r2SCAN+rVV10 run on SiO2-HfO2-Y2O3 glass (molar ratio 52.5:35.8:11.7) (remark: a learned potential made the glass) finished: Cahill-Pohl minimum thermal conductivity at 300 K = 0.91 W/(m K), Cahill-Pohl minimum thermal conductivity at high temperature = 1.0 W/(m K), longitudinal speed of sound = 4.82 km/s, transverse speed of sound = 2.62 km/s
r2SCAN+rVV10 run on HfO2-Ga2O3 glass (molar ratio 82.4:17.6) (remark: a learned potential made the glass) finished: Cahill-Pohl minimum thermal conductivity at 300 K = 0.90 W/(m K), Cahill-Pohl minimum thermal conductivity at high temperature = 1.0 W/(m K), longitudinal speed of sound = 4.68 km/s, transverse speed of sound = 2.42 km/s
r2SCAN+rVV10 run on an amorphous solid of 40.0% P2O5, 20.0% Al2O3, 35.0% Na2O, 5.0% K2O by moles (remark: a learned potential made the glass) finished: Cahill-Pohl minimum thermal conductivity at 300 K = 0.93 W/(m K), Cahill-Pohl minimum thermal conductivity at high temperature = 1.0 W/(m K), longitudinal speed of sound = 4.97 km/s, transverse speed of sound = 2.72 km/s
r2SCAN+rVV10 run on Se31As26Ge26Ga17 glass (remark: a learned potential made the glass; its conductivities tend to be high) finished: Cahill-Pohl minimum thermal conductivity at 300 K = 0.44 W/(m K), Cahill-Pohl minimum thermal conductivity at high temperature = 0.46 W/(m K), longitudinal speed of sound = 3.34 km/s, transverse speed of sound = 1.89 km/s
r2SCAN+rVV10 run on ZnO-SiO2-WO3 glass (molar ratio 50:30:20) (remark: a learned potential made the glass) finished: Cahill-Pohl minimum thermal conductivity at 300 K = 0.76 W/(m K), Cahill-Pohl minimum thermal conductivity at high temperature = 0.82 W/(m K), longitudinal speed of sound = 3.99 km/s, transverse speed of sound = 2.21 km/s
r2SCAN+rVV10 run on HfO2-Al2O3-La2O3 glass (molar ratio 85.1:10.3:4.6) (remark: a learned potential made the glass) finished: Cahill-Pohl minimum thermal conductivity at 300 K = 0.92 W/(m K), Cahill-Pohl minimum thermal conductivity at high temperature = 1.0 W/(m K), longitudinal speed of sound = 4.81 km/s, transverse speed of sound = 2.51 km/s
r2SCAN+rVV10 run on amorphous Al45Si28Sr27 oxide (remark: a learned potential made the glass) finished: Cahill-Pohl minimum thermal conductivity at 300 K = 0.99 W/(m K), Cahill-Pohl minimum thermal conductivity at high temperature = 1.1 W/(m K), longitudinal speed of sound = 5.62 km/s, transverse speed of sound = 3.05 km/s
r2SCAN+rVV10 run on SiO2-Li2O-Y2O3 glass (molar ratio 81:12.5:6.5) (remark: a learned potential made the glass) finished: Cahill-Pohl minimum thermal conductivity at 300 K = 1.0 W/(m K), Cahill-Pohl minimum thermal conductivity at high temperature = 1.2 W/(m K), longitudinal speed of sound = 5.48 km/s, transverse speed of sound = 3.27 km/s
r2SCAN+rVV10 run on B55N21Si24 glass (2.446 g/cm3) (remark: a learned potential made the glass; the alloy has partly unmixed) finished: Cahill-Pohl minimum thermal conductivity at 300 K = 1.6 W/(m K), Cahill-Pohl minimum thermal conductivity at high temperature = 2.5 W/(m K), longitudinal speed of sound = 9.98 km/s, transverse speed of sound = 5.89 km/s
r2SCAN+rVV10 run on In0.55Sn0.45O1.725 glass (remark: a learned potential made the glass) finished: Cahill-Pohl minimum thermal conductivity at 300 K = 0.91 W/(m K), Cahill-Pohl minimum thermal conductivity at high temperature = 1.0 W/(m K), longitudinal speed of sound = 5.05 km/s, transverse speed of sound = 2.56 km/s
r2SCAN+rVV10 run on ZrO2-Al2O3-Ta2O5 glass (molar ratio 69.3:23.5:7.2) (remark: a learned potential made the glass) finished: Cahill-Pohl minimum thermal conductivity at 300 K = 1.1 W/(m K), Cahill-Pohl minimum thermal conductivity at high temperature = 1.3 W/(m K), longitudinal speed of sound = 5.96 km/s, transverse speed of sound = 3.19 km/s
r2SCAN+rVV10 run on Zn0.46In0.35Ga0.19O1.27 glass (remark: a learned potential made the glass) finished: Cahill-Pohl minimum thermal conductivity at 300 K = 0.92 W/(m K), Cahill-Pohl minimum thermal conductivity at high temperature = 1.0 W/(m K), longitudinal speed of sound = 5.01 km/s, transverse speed of sound = 2.49 km/s
r2SCAN+rVV10 run on SnO2-HfO2 glass (26 mol% HfO2, balance SnO2) (remark: a learned potential made the glass) finished: Cahill-Pohl minimum thermal conductivity at 300 K = 0.94 W/(m K), Cahill-Pohl minimum thermal conductivity at high temperature = 1.0 W/(m K), longitudinal speed of sound = 4.91 km/s, transverse speed of sound = 2.63 km/s
r2SCAN+rVV10 run on amorphous In42Si30Mg14Zn14 oxide (remark: a learned potential made the glass) finished: Cahill-Pohl minimum thermal conductivity at 300 K = 0.98 W/(m K), Cahill-Pohl minimum thermal conductivity at high temperature = 1.1 W/(m K), longitudinal speed of sound = 5.27 km/s, transverse speed of sound = 2.75 km/s